Calculated properties

pyrochlore Ni2Hg2OF6, T = 600 K | r²SCAN+U | median mean free path of heat-carrying phonons: 13 nm | median vg of heat-carrying phonons: 1.8 km s⁻¹ | median lifetime of heat-carrying phonons: 6.0 ps